[DFT (r2SCAN)] Be₃ScN₃ (P6₃/mmc): magnetic moment = 0.0 μB per atom